Simulation summary

According to r2SCAN meta-GGA, Ni4ZrSi3 [P4/mmm] has a ρ_calc of 6.55 g/cm3, a decomposition energy (negative if stable) of 63 meV per atom, an atomisation energy per atom of 5.45 eV/atom and a Fermi-level density of states of 0.53 per eV per atom.